Calculations on LaAsTe<sub>3</sub> (P2<sub>1</sub>/m, no. 11) with MACE-MPA-0 (machine-learned potential) (remark: doubtful: it relaxed to a cell whose proportions differ from the given one's by over 8%) yield a unit-cell volume (Z = 2) of 309.6 Å³.